Computed values

crystal, symmetry, method, D(E) averaged from about 0.4 eV below to about 0.4 eV above EF [states/eV per atom], spin polarization around the Fermi energy [%], largest single-site spin moment (m_max) [μB]
MnCr₄AgSe₈, #216, DFT (PBEsol), 0.271, 88.52, 3.987